Calculated properties

Crystal, Symmetry, Method, Calculated VBM–CBM gap [eV]
BeCu2Se4Sn, #5, HSE, 1.22